ZnBeTe2 (P-4m2) by HSE06 with spin-orbit coupling → minimum direct gap minus fundamental gap from HSE06 with spin-orbit coupling 0.26 eV, decrease in the HSE06 bandgap on including SOC 0.31 eV